Simulation summary

1. rhombohedral BiSb$_3$Te$_6$ [R$\bar{3}$m]: HSE06 + spin-orbit coupling thermoelectric power of the undoped crystal at room temperature 39 μV/K, thermoelectric power of the undoped crystal at 600 K 48 μV/K, thermoelectric power of the undoped crystal at 900 K 38 μV/K
2. tetragonal ordered Mg$_{0.5}$Cd$_{0.5}$SnAs$_2$ [I$\bar{4}$]: r²SCAN + spin-orbit coupling (remark: The undoped crystal's own electrons and holes change the coefficient by 10 μV/K or more up to 10¹⁸ per cm³ at 600 K and up to 10¹⁹ at 900 K, and the second set's often at heavier doping and lower temperature too. Those values, of which some even have their sign reversed, hang on the gap, and on giving electrons and holes the same relaxation time. r2SCAN usually makes a gap too narrow. HSE06 gives these bands a gap of 0.80 eV) thermoelectric power of the undoped crystal at room temperature -658 μV/K, thermoelectric power of the undoped crystal at 600 K -319 μV/K, thermoelectric power of the undoped crystal at 900 K -202 μV/K
3. tetragonal Sr$_5$Sn$_3$ [I4/mcm]: HSE06 + spin-orbit coupling undoped a-axis Seebeck coefficient at room temperature -23 μV/K, undoped a-axis Seebeck coefficient at 600 K -75 μV/K, undoped a-axis Seebeck coefficient at 900 K -98 μV/K, Seebeck coefficient along c at zero doping and T = 300 K 15 μV/K
4. orthorhombic GeSbS [Pnna]: r²SCAN + spin-orbit coupling undoped a-axis Seebeck coefficient at 900 K -604 μV/K, Seebeck coefficient S$_b$ of the undoped material at 900 K -570 μV/K, Seebeck coefficient along c at zero doping and T = 900 K -696 μV/K
5. orthorhombic SbAsS$_3$ [Pnma]: HSE06 + spin-orbit coupling Seebeck coefficient S$_b$ of the undoped material at 900 K -769 μV/K
6. rhombohedral Co$_3$InSnS$_2$ [R$\bar{3}$m]: HSE06 + spin-orbit coupling undoped a-axis Seebeck coefficient at 600 K 365 μV/K, undoped a-axis Seebeck coefficient at 900 K 225 μV/K, Seebeck coefficient along c at zero doping and T = 600 K 360 μV/K, Seebeck coefficient along c at zero doping and T = 900 K 274 μV/K
7. orthorhombic NaGe$_3$P$_3$ [Pmc2$_1$]: r²SCAN + spin-orbit coupling undoped a-axis Seebeck coefficient at 900 K -499 μV/K, Seebeck coefficient S$_b$ of the undoped material at 900 K -350 μV/K, Seebeck coefficient along c at zero doping and T = 900 K -244 μV/K
8. monoclinic Na$_2$Zn$_2$O$_3$ [P2$_1$/c]: r²SCAN + spin-orbit coupling undoped thermopower at 900 K with ∇T along the direction of best electrical conduction -588 μV/K, intrinsic Seebeck coefficient along the second most conductive axis at 900 K -646 μV/K, thermopower S at 900 K (undoped, direction of third-highest electrical conductivity) -771 μV/K
9. Ag2HgGeTe2S2 [C2]: r²SCAN + spin-orbit coupling (remark: The undoped crystal's own electrons and holes change the coefficient by 10 μV/K or more up to 10¹⁹ per cm³ at 600 K and up to 10²⁰ at 900 K, and the second set's often at heavier doping and lower temperature too. Those values, of which some even have their sign reversed, hang on the gap, and on giving electrons and holes the same relaxation time. r2SCAN usually makes a gap too narrow. HSE06 gives these bands a gap of 0.75 eV) thermopower S at room temperature (undoped, direction of third-highest electrical conductivity) -450 μV/K, thermopower S at 600 K (undoped, direction of third-highest electrical conductivity) -224 μV/K, thermopower S at 900 K (undoped, direction of third-highest electrical conductivity) -177 μV/K
10. tetragonal Pt$_3$Ge [I4/mcm]: HSE06 + spin-orbit coupling undoped a-axis Seebeck coefficient at room temperature 57 μV/K, undoped a-axis Seebeck coefficient at 600 K 32 μV/K, undoped a-axis Seebeck coefficient at 900 K 14 μV/K, Seebeck coefficient along c at zero doping and T = 300 K 40 μV/K, Seebeck coefficient along c at zero doping and T = 600 K 44 μV/K, Seebeck coefficient along c at zero doping and T = 900 K 40 μV/K
11. cubic ordered In$_{0.75}$Al$_{0.25}$As [P$\bar{4}$3m]: HSE06 + spin-orbit coupling thermoelectric power of the undoped crystal at 600 K -588 μV/K, thermoelectric power of the undoped crystal at 900 K -374 μV/K
12. trigonal ordered Ba$_{0.5}$Sr$_{0.5}$AgAs [P$\bar{3}$m1]: r²SCAN + spin-orbit coupling (remark: The undoped crystal's own electrons and holes change the coefficient by 10 μV/K or more up to 10¹⁸ per cm³ at 600 K and up to 10¹⁹ at 900 K, and the second set's often at heavier doping and lower temperature too. Those values hang on the gap, and on giving electrons and holes the same relaxation time. r2SCAN usually makes a gap too narrow. HSE06 gives these bands a gap of 0.52 eV) thermoelectric power of the undoped crystal at room temperature -183 μV/K, thermoelectric power of the undoped crystal at 600 K 62 μV/K, thermoelectric power of the undoped crystal at 900 K 78 μV/K
13. Mg2Cd3TeS4 [I-4m2]: r²SCAN + spin-orbit coupling thermoelectric power of the undoped crystal at 900 K -346 μV/K
14. monoclinic TiS$_3$ [P2$_1$/m]: r²SCAN + spin-orbit coupling (remark: The undoped crystal's own electrons and holes change the coefficient by 10 μV/K or more up to 10¹⁹ per cm³ at 600 K and up to 10¹⁹ at 900 K, and the second set's often at heavier doping and lower temperature too. Those values hang on the gap, and on giving electrons and holes the same relaxation time. r2SCAN usually makes a gap too narrow. HSE06 gives these bands a gap of 1.08 eV) thermoelectric power of the undoped crystal at room temperature 89 μV/K, thermoelectric power of the undoped crystal at 600 K 48 μV/K, thermoelectric power of the undoped crystal at 900 K 40 μV/K
15. β-AuSe: r²SCAN + spin-orbit coupling (remark: The undoped crystal's own electrons and holes change the coefficient by 10 μV/K or more up to 10²⁰ per cm³ at 300 K, up to 10²⁰ at 600 K and up to 10²⁰ at 900 K, and the second set's often at heavier doping and lower temperature too. Those values, of which some even have their sign reversed, hang on the overlap, and on giving electrons and holes the same relaxation time. r2SCAN can close a real gap. HSE06 gives these bands a gap of 0.15 eV) undoped thermopower at room temperature with ∇T along the direction of best electrical conduction -36 μV/K, undoped thermopower at 600 K with ∇T along the direction of best electrical conduction -41 μV/K, undoped thermopower at 900 K with ∇T along the direction of best electrical conduction -40 μV/K, intrinsic Seebeck coefficient along the second most conductive axis at room temperature -40 μV/K, intrinsic Seebeck coefficient along the second most conductive axis at 600 K -47 μV/K, intrinsic Seebeck coefficient along the second most conductive axis at 900 K -47 μV/K
16. tetragonal ThAl$_4$C$_4$ [I4/m]: HSE06 + spin-orbit coupling undoped a-axis Seebeck coefficient at room temperature -42 μV/K, undoped a-axis Seebeck coefficient at 600 K 16 μV/K, undoped a-axis Seebeck coefficient at 900 K 47 μV/K, Seebeck coefficient along c at zero doping and T = 300 K -529 μV/K, Seebeck coefficient along c at zero doping and T = 600 K -352 μV/K, Seebeck coefficient along c at zero doping and T = 900 K -272 μV/K
17. orthorhombic SiSe [Cmc2$_1$]: HSE06 + spin-orbit coupling undoped a-axis Seebeck coefficient at 600 K -694 μV/K, undoped a-axis Seebeck coefficient at 900 K -459 μV/K, Seebeck coefficient S$_b$ of the undoped material at 600 K 676 μV/K, Seebeck coefficient S$_b$ of the undoped material at 900 K 522 μV/K, Seebeck coefficient along c at zero doping and T = 600 K -324 μV/K, Seebeck coefficient along c at zero doping and T = 900 K -225 μV/K
18. monoclinic CdSnSbP [Cc]: r²SCAN + spin-orbit coupling (remark: The undoped crystal's own electrons and holes change the coefficient by 10 μV/K or more up to 10¹⁸ per cm³ at 600 K and up to 10¹⁹ at 900 K, and the second set's often at heavier doping and lower temperature too. Those values, of which some even have their sign reversed, hang on the gap, and on giving electrons and holes the same relaxation time. r2SCAN usually makes a gap too narrow. HSE06 gives these bands a gap of 0.56 eV) undoped thermopower at room temperature with ∇T along the direction of best electrical conduction -218 μV/K, undoped thermopower at 600 K with ∇T along the direction of best electrical conduction -139 μV/K, undoped thermopower at 900 K with ∇T along the direction of best electrical conduction -99 μV/K, intrinsic Seebeck coefficient along the second most conductive axis at room temperature -349 μV/K, intrinsic Seebeck coefficient along the second most conductive axis at 600 K -179 μV/K, intrinsic Seebeck coefficient along the second most conductive axis at 900 K -132 μV/K
19. orthorhombic SrCuScTe$_2$S [Cmcm]: r²SCAN + spin-orbit coupling (remark: The undoped crystal's own electrons and holes change the coefficient by 10 μV/K or more up to 10¹⁸ per cm³ at 600 K and up to 10¹⁹ at 900 K, and the second set's often at heavier doping and lower temperature too. Those values hang on the gap, and on giving electrons and holes the same relaxation time. r2SCAN usually makes a gap too narrow. HSE06 gives these bands a gap of 0.90 eV) Seebeck coefficient along c at zero doping and T = 300 K -218 μV/K, Seebeck coefficient along c at zero doping and T = 600 K -178 μV/K, Seebeck coefficient along c at zero doping and T = 900 K -144 μV/K
20. Ba3Sr2CaTe6 [C2/m]: HSE06 + spin-orbit coupling thermoelectric power of the undoped crystal at 900 K -305 μV/K
21. tetragonal LaAuSb$_2$ [P4/nmm]: r²SCAN + spin-orbit coupling (remark: The undoped crystal's own electrons and holes change the coefficient by 10 μV/K or more up to 10²¹ per cm³ at 300 K, up to 10²¹ at 600 K and up to 10²¹ at 900 K, and the second set's often at heavier doping and lower temperature too. Those values, of which some even have their sign reversed, hang on the overlap, and on giving electrons and holes the same relaxation time. r2SCAN can close a real gap. HSE06 gives these bands no gap) undoped a-axis Seebeck coefficient at 900 K -30 μV/K, Seebeck coefficient along c at zero doping and T = 300 K 21 μV/K, Seebeck coefficient along c at zero doping and T = 600 K 48 μV/K, Seebeck coefficient along c at zero doping and T = 900 K 68 μV/K
22. BaCdAsF [P4/nmm]: HSE06 + spin-orbit coupling thermoelectric power of the undoped crystal at 900 K -346 μV/K
23. SeS2 [C2]: r²SCAN + spin-orbit coupling undoped thermopower at 900 K with ∇T along the direction of best electrical conduction 133 μV/K, intrinsic Seebeck coefficient along the second most conductive axis at 900 K 354 μV/K, thermopower S at 900 K (undoped, direction of third-highest electrical conductivity) 387 μV/K
24. Na3As-type Rb$_3$Sb: HSE06 + spin-orbit coupling thermoelectric power of the undoped crystal at 600 K -408 μV/K, thermoelectric power of the undoped crystal at 900 K -276 μV/K